Calculated properties

Crystal & Symmetry & Method & Result \\
\hline
Au2RhZr & I4/mmm & DFT (r2SCAN) & mean Bader basin volume (Zr) 12.6 Å³; mean Bader basin volume (Rh) 17.7 Å³; mean Bader basin volume (Au) 18.8 Å³ \\
Sb2O5 (diantimony pentoxide) & Pbam & DFT (r2SCAN) & mean Bader basin volume (Sb) 8.8 Å³; mean Bader basin volume (O) 13.5 Å³ \\
AlCu2GaSr & P4/nmm & DFT (r2SCAN) & mean Bader basin volume (Sr) 18.4 Å³; mean Bader basin volume (Cu) 21.5 Å³; mean Bader basin volume (Ga) 19.5 Å³; mean Bader basin volume (Al) 14.3 Å³ \\
MnS8V4 & C2/m & DFT (r2SCAN) & mean Bader basin volume (Mn) 10.9 Å³; mean Bader basin volume (V) 9.0 Å³; mean Bader basin volume (S) 23.1 Å³ \\
Ni4ScTi & F-43m & DFT (r2SCAN) & mean Bader basin volume (Sc) 10.2 Å³; mean Bader basin volume (Ti) 11.0 Å³; mean Bader basin volume (Ni) 13.9 Å³ \\
F6K2Rb3Tl & C2/m & DFT (r2SCAN) & mean Bader basin volume (Rb) 25.6 Å³; mean Bader basin volume (K) 20.1 Å³; mean Bader basin volume (Tl) 29.3 Å³; mean Bader basin volume (F) 17.7 Å³ \\
ordered CrSe1.5S0.5 & P3m1 & r²SCAN+rVV10 & mean Bader basin volume (Cr) 9.8 Å³; mean Bader basin volume (Se) 24.8 Å³; mean Bader basin volume (S) 22.7 Å³ \\
SiTe4Zr & Cmc2_1 & r²SCAN+rVV10 & mean Bader basin volume (Zr) 14.7 Å³; mean Bader basin volume (Si) 17.9 Å³; mean Bader basin volume (Te) 35.8 Å³ \\
ScNb2Ru5B2 & Cmmm & DFT (r2SCAN) & mean Bader basin volume (Sc) 10.0 Å³; mean Bader basin volume (Nb) 12.7 Å³; mean Bader basin volume (Ru) 16.7 Å³; mean Bader basin volume (B) 7.7 Å³ \\
Na2Pa2Se6Zr & C2/m & r²SCAN+rVV10 & mean Bader basin volume (Na) 9.4 Å³; mean Bader basin volume (Pa) 21.4 Å³; mean Bader basin volume (Zr) 15.4 Å³; mean Bader basin volume (Se) 35.5 Å³ \\
CoNbSe4 & Pmn2_1 & r²SCAN+rVV10 & mean Bader basin volume (Co) 10.2 Å³; mean Bader basin volume (Nb) 12.9 Å³; mean Bader basin volume (Se) 25.3 Å³ \\
CsHO3Se & P-1 & DFT (r2SCAN) & mean Bader basin volume (Cs) 35.2 Å³; mean Bader basin volume (H) 1.7 Å³; mean Bader basin volume (Se) 17.6 Å³; mean Bader basin volume (O) 17.7 Å³ \\
HgMgO7P2 & P-1 & DFT (r2SCAN) & mean Bader basin volume (Mg) 4.8 Å³; mean Bader basin volume (Hg) 18.1 Å³; mean Bader basin volume (P) 2.7 Å³; mean Bader basin volume (O) 14.1 Å³ \\
Mo6PdTe6 & C2 & r²SCAN+rVV10 & mean Bader basin volume (Pd) 20.3 Å³; mean Bader basin volume (Mo) 15.2 Å³; mean Bader basin volume (Te) 34.8 Å³ \\
NaPPdS4 & I4/mcm & DFT (r2SCAN) & mean Bader basin volume (Na) 10.3 Å³; mean Bader basin volume (Pd) 22.1 Å³; mean Bader basin volume (P) 10.3 Å³; mean Bader basin volume (S) 29.3 Å³ \\
C24H20BCs (cesium tetraphenylborate) & I-42m & r²SCAN+rVV10 & mean Bader basin volume (Cs) 34.5 Å³; mean Bader basin volume (B) 2.3 Å³; mean Bader basin volume (C) 11.6 Å³; mean Bader basin volume (H) 7.0 Å³ \\